Calculated properties

With r²SCAN+D3(BJ), we obtain for HfZrVTeSe5 (P1) a volume of the conventional unit cell (9 atoms) of 222.7 Å³.

With PBEsol, we obtain for cubic perovskite BaMoO3 (Pm-3m) a volume of the conventional unit cell (Z = 1) of 64.73 Å³.

Calculations on CaMn2NAs (Cmcm) with PBEsol yield a volume of the conventional unit cell of 274.7 Å³ and a number of formula units Z of 4.

Calculations on Ba3(PSe4)(PO4) (P-1) with r2SCAN yield a volume of the conventional unit cell of 601.1 Å³ and a number of formula units Z of 2.

Calculations on Er2ScInO (P4/mmm) with r2SCAN yield a volume of the conventional unit cell of 100.9 Å³ and a number of atoms in the cell of 5.

Calculations on PbSrTi2O6 (P4/mmm) with MACE-MPA-0 (machine-learned potential) yield a volume of the conventional unit cell of 124.3 Å³, a number of atoms in the cell of 10 and a volume per atom of 12.43 Å³.

With LDA, we obtain for Au3Cu3In2 (Amm2) a volume of the conventional unit cell (Z = 2) of 249.0 Å³ and a volume per atom of 15.56 Å³.

With r²SCAN+rVV10, we obtain for BF3 (P212121) a volume of the conventional unit cell of 192.6 Å³ and a number of formula units Z of 4.

Calculations on CaFe2As2 (P-3m1) with HSE06 (remark: not the ground state; doubtful) yield a volume of the conventional unit cell of 102.8 Å³ and a number of formula units Z of 1.

Calculations on LiYGe (F-43m) with r²SCAN+rVV10 yield a volume of the conventional unit cell (Z = 4) of 284.6 Å³ and a volume per atom of 23.72 Å³.

Calculations on ordered Cs0.5K0.25Rb0.25CaBi (I4mm) with LDA yield a volume of the conventional unit cell of 965.1 Å³ and a number of atoms in the cell of 24.

Calculations on Na3CoF7 (Cm) with r²SCAN+U yield a volume of the conventional unit cell of 279.0 Å³ and a number of atoms in the cell of 22.

Calculations on pyrochlore Sm2Sn2O7 with r2SCAN yield a volume of the conventional unit cell of 1166 Å³, a number of atoms in the cell of 88 and a volume per atom of 13.25 Å³.

Calculations on zircon-type LuVO4 (I41/amd) with PBE+D3 yield a volume of the conventional unit cell of 308.9 Å³, a number of formula units Z of 4 and a volume per atom of 12.87 Å³.

With Stillinger-Weber (force field), we obtain for Cd6SeTe5 (P3m1) a volume of the conventional unit cell of 394.5 Å³ and a number of atoms in the cell of 12.

Calculations on CuAu2TiSe4 (P21/m) with r²SCAN+rVV10 yield a volume of the conventional unit cell (Z = 10) of 1758 Å³.

With MACE-MPA-0 (machine-learned potential), we obtain for NiRh3Co4 (P4mm) a volume of the conventional unit cell of 98.72 Å³ and a number of atoms in the cell of 8.

With r²SCAN+rVV10, we obtain for CaZn2Si2 (I4/mmm) a volume of the conventional unit cell of 177.1 Å³ and a number of formula units Z of 2.

With MACE-MPA-0 (machine-learned potential), we obtain for TaV2W2Si10 (I4/mmm) a volume of the conventional unit cell (Z = 2) of 403.2 Å³ and a volume per atom of 13.44 Å³.

Calculations on WTi4 (C2/m) with PBEsol yield a volume of the conventional unit cell of 161.8 Å³, a number of formula units Z of 2 and a volume per atom of 16.18 Å³.

Calculations on LaMn2AlGaGe (P4mm) with LDA yield a volume of the conventional unit cell (Z = 1) of 104.6 Å³ and a volume per atom of 17.43 Å³.

With HSE06, we obtain for Ti4AlN2S (P-6m2) a volume of the conventional unit cell (Z = 1) of 99.36 Å³.

Calculations on YCF7 (P21) with r²SCAN+rVV10 yield a volume of the conventional unit cell of 470.9 Å³ and a number of formula units Z of 4.

Calculations on MgZr2S4 (P2/m) with r2SCAN yield a volume of the conventional unit cell (7 atoms) of 141.3 Å³ and a volume per atom of 20.19 Å³.